r2SCAN run on YVS3 in Pnma, at 300 K finished: a-axis phonon thermal conductivity κph = 3.4 W/(m·K), b-axis lattice thermal conductivity = 2.6 W/(m·K), lattice thermal conductivity along the c axis = 2.6 W/(m·K)
r2SCAN+rVV10 run on aluminum oxide chloride (AlOCl) in Pmmn, #59, for T = 600 K finished: a-axis phonon thermal conductivity κph = 14 W/(m·K), b-axis lattice thermal conductivity = 12 W/(m·K), lattice thermal conductivity along the c axis = 1.8 W/(m·K)
r2SCAN run on Gd3SbO3 in C2/m, #12, for T = 600 K finished: a-axis phonon thermal conductivity κph = 1.2 W/(m·K), b-axis lattice thermal conductivity = 1.9 W/(m·K), lattice thermal conductivity along the c axis = 1.1 W/(m·K)
r2SCAN+rVV10 run on TlHgAsS3 in Cmce, #64, for T = 300 K finished: κph = 0.49 W/(m·K), κL (isotopically pure) = 0.49 W/(m·K), κL at 100 nm grain size = 0.43 W/(m·K), phonon thermal diffusivity = 0.31 mm²/s, CV per unit volume = 1.55 MJ/(m³ K), Cv-weighted anharmonic phonon linewidth as % of frequency = 5.8
r2SCAN+U run on Mg3VO4 in Cmmm, #65, for T = 300 K finished: a-axis phonon thermal conductivity κph = 31 W/(m·K), b-axis lattice thermal conductivity = 28 W/(m·K), lattice thermal conductivity along the c axis = 36 W/(m·K)
r2SCAN+U run on sigma-nickel diphosphate in P2_1/c, #14, for T = 300 K finished: a-axis phonon thermal conductivity κph = 3.8 W/(m·K), b-axis lattice thermal conductivity = 3.5 W/(m·K), lattice thermal conductivity along the c axis = 3.2 W/(m·K)
r2SCAN run on 211 MAX phase vanadium aluminum carbide, for T = 600 K (remark: metallic, and in good metals electrons carry most of the heat; by r2SCAN, their part is 40 W/(m K) at 300 K; the lattice part leaves out scattering by electrons, so may be too high) finished: κph = 33 W/(m·K), κL (isotopically pure) = 33 W/(m·K), κL at 100 nm grain size = 24 W/(m·K), phonon thermal diffusivity = 10 mm²/s, CV per unit volume = 3.23 MJ/(m³ K), Cv-weighted anharmonic phonon linewidth as % of frequency = 0.66
r2SCAN+rVV10 run on GeSiS3 in P2_1/c, #14, for T = 600 K finished: a-axis phonon thermal conductivity κph = 0.64 W/(m·K), b-axis lattice thermal conductivity = 0.63 W/(m·K), lattice thermal conductivity along the c axis = 1.8 W/(m·K)